Calculated properties

crystal	space group	functional	result
chalcopyrite AgInSe2	-	r²SCAN	volume of the unit cell (Z = 4) 449.0 Å³
CoSbTe	Pmn21	r²SCAN	volume of the unit cell 125.5 Å³; number of formula units Z 2
LaScIr	No. 129	rSCAN	volume of the unit cell 143.1 Å³; number of atoms in the cell 6
La3LuAl4O12	No. 229	MACE-MPA-0 (machine-learned potential)	volume of the unit cell 431.8 Å³; number of atoms in the cell 40
Rb2PbCl6	No. 164	PET-OMat-S (machine-learned potential)	volume of the unit cell 301.3 Å³; number of formula units Z 1
LuSc5Se4S4	No. 2	GGA-PBEsol	volume of the unit cell 291.7 Å³; number of formula units Z 1; volume per atom 20.84 Å³
La4Al3FeO12	No. 229	r²SCAN	volume of the unit cell (Z = 2) 434.9 Å³
Rb2NaRhI5Br	No. 8	r²SCAN	volume of the unit cell (Z = 2) 811.9 Å³